Simulation summary

Experimentally, unstrained V2O5 (orthorhombic, Pmmn) has a density of 3.352 g/cm³ (298 K). rVV10 predicts that V2O5 in P-1 (-2% uniaxial strain along [100]) has a lattice constant b of 6.643 Å, a density of 3.321 g/cm³, a longest distance from O to its first shell of neighbours of 2.027 Å and a mean transverse strain of 0.295 %.